Calculated properties

When Tl2HgSiSe4 [I-42m] is calculated with derived from a search for surface states (r²SCAN+rVV10) (remark: may differ on a face or cut of like energy), the surface-to-bulk band gap ratio (semilocal DFT) is 100 %.